CrFeNiCu (P4mm, #99)
functional: GGA-PBEsol
unit cell volume (Z = 1): 43.64 Å³

MoRu5 (Cmmm, #65)
functional: PET-OMat-S (machine-learned potential)
unit cell volume (12 atoms): 169.5 Å³

LiAgPb2Br6 (R3, #146)
functional: r2SCAN+rVV10
unit cell volume (hexagonal axes, 30 atoms): 901.2 Å³

BaSrAg2Te2F2 (P4mm, #99)
functional: PET-MAD-S 1.6 (machine-learned potential)
unit cell volume (8 atoms): 191.5 Å³

InGaSb2 (P3m1)
functional: PBE+D3
unit cell volume: 129.8 Å³
number of formula units Z: 1

SnSi4C5 (R3m)
functional: GGA-PBE
unit cell volume (hexagonal axes): 348.2 Å³
number of formula units Z: 3

KCu2Se2 (I4/mmm, #139)
functional: SevenNet-0 (machine-learned potential)
unit cell volume: 217.2 Å³
number of formula units Z: 2
volume per atom: 21.72 Å³

PtGe2 (Pnnm)
functional: r²SCAN
unit cell volume (Z = 2): 106.4 Å³

CdMgSSe (P3m1)
functional: HISS
unit cell volume (12 atoms): 306.6 Å³

Sr2SnB6S12 (Cc, #9)
functional: LDA
unit cell volume (Z = 4): 1673 Å³

vanadium(III) chloride (R-3, #148)
functional: HSE06+D3
unit cell volume (hexagonal axes, Z = 6): 541.0 Å³

penroseite (nickel diselenide)
functional: GGA-PBE
unit cell volume: 209.3 Å³
number of formula units Z: 4

InGa2Al2P5 (C222, #21)
functional: r²SCAN
unit cell volume: 853.3 Å³
number of formula units Z: 4

Fe2Co (I4/mmm, #139)
functional: r²SCAN
unit cell volume (6 atoms): 69.12 Å³

KBiHf2O6 (R3, #146)
functional: LDA+U
unit cell volume (hexagonal axes): 400.6 Å³
number of atoms in the cell: 30

NbPd5Zn (P4/mmm)
functional: TPSS
unit cell volume: 109.6 Å³
number of atoms in the cell: 7

Ta3Ru (Immm, #71)
functional: GGA-PBEsol
unit cell volume: 131.7 Å³
number of formula units Z: 2

In3Ga4PAs6 (Cm, #8)
functional: GGA-PBEsol
unit cell volume (28 atoms): 686.5 Å³

Cu2GaAlO4 (P-6m2, #187)
functional: MACE-MPA-0 (machine-learned potential)
unit cell volume (16 atoms): 173.8 Å³

CsCl-type AgLi
functional: AM05
unit cell volume: 30.23 Å³
number of formula units Z: 1

titanium nitride bromide (Pca21, #29)
functional: r2SCAN+rVV10
unit cell volume (12 atoms): 274.4 Å³
volume per atom: 22.87 Å³

InAl3As2P2 (Pmm2, #25)
functional: WC
unit cell volume: 182.3 Å³
number of formula units Z: 1

willemite-II Si3N4 (I-43d)
functional: MACE-MPA-0 (machine-learned potential)
unit cell volume: 273.0 Å³
number of atoms in the cell: 28

VRh2As12 (C2/c, #15)
functional: GGA-PBE
unit cell volume: 1141 Å³
number of formula units Z: 4
volume per atom: 19.02 Å³

NaGeCl3 (P212121, #19)
functional: r2SCAN+rVV10
unit cell volume (20 atoms): 500.2 Å³
volume per atom: 25.01 Å³

Ga3BAs3Sb (Cm)
functional: PBE+D3(BJ)
unit cell volume (16 atoms): 351.0 Å³

Ba2CaCrO6 (Fm-3m, #225)
functional: r2SCAN+U
unit cell volume (Z = 4): 552.8 Å³

PbAc2I2 (R-3m, #166)
functional: rev-vdW-DF2
unit cell volume (hexagonal axes, 15 atoms): 659.1 Å³
volume per atom: 43.94 Å³

MoAl3 (Immm, #71)
functional: r²SCAN
unit cell volume: 119.8 Å³
number of formula units Z: 2
volume per atom: 14.97 Å³

YInSe3 (Pnma, #62)
functional: GGA-PBEsol
unit cell volume: 488.4 Å³
number of atoms in the cell: 20

NbWSi4 (F222, #22)
functional: PET-MAD-S 1.6 (machine-learned potential)
unit cell volume: 332.2 Å³
number of atoms in the cell: 24

ScAlSb2 (P3m1, #156)
functional: LDA
unit cell volume: 124.5 Å³
number of formula units Z: 1
volume per atom: 31.13 Å³